Simulation summary

Calculations on La5Sb4P [I4/mmm] with r2SCAN+rVV10 yield an energy above hull of 38 meV/atom, a cohesive energy of 5.13 eV/atom, a states at Fermi level of 0.08 per eV per atom, an unenhanced Sommerfeld coefficient of 1.8 mJ/(mol K²), a density of 6.02 g/cm³ and a formation energy with spin-orbit coupling of -1.547 eV/atom.